Computed values

r2SCAN+rVV10 predicts that GdSCl (space group No. 14) has a net magnetic moment of 0.00 μB per atom.
r²SCAN gives GdAgP₄O₁₂ (space group No. 14) a net magnetic moment of 0.39 μB per atom.